Ba1 S6 Sb2 Sn1 [C2/c, No. 15] by r²SCAN -> V/N 31.7 Å³/atom
Cd1 Sn1 Te4 Zn2 [I-4, No. 82], +1.5% uniaxial strain along [001] by HSE -> V/N 34.5 Å³/atom
C1 Nb3 [C2221, No. 20], no spin by r²SCAN -> V/N 15.4 Å³/atom
Bi1 Cs2 Rb1 [P63/mmc, No. 194] by r2SCAN+rVV10 -> V/N 53.9 Å³/atom